Calculated properties

| Formula | Symmetry | Case | Method | Remark | Density of states within about 0.4 eV of the Fermi energy [states/eV per atom] |
|---|---|---|---|---|---|
| BaV3O8 | C2/m | - | DFT-LDA | doubtful: the average over energy may be far from the value at the Fermi level itself, and can even change the other way | 0.324 |
| Mg3Hf4Zr2N3 | P-1 | - | OFR2 | - | 0.549 |
| tetragonal AlPt3 | P4/mbm | Bi atom occupying a Pt lattice site (Bi_Pt) (site 3 of 3), 1/24 substitution | HSE12s | - | 0.327 |
| La2Rh2Au | P2/m | - | DFT (r2SCAN) | - | 0.613 |